HSE run on ZrRh4Zn2Sn [P4/mmm, no. 123] finished: calculated Eg = 0.00 eV
HSE run on Sc3In3HfSe8 [R-3m, no. 166] finished: calculated Eg = 0.41 eV
HSEsol run on Ga5N2PAs2 [R3m, no. 160], (11-20) surface, 7.3 Å thick finished: calculated Eg = 1.63 eV
SCAN+rVV10 run on TlPbBr3 [Pnma, no. 62] finished: calculated Eg = 2.76 eV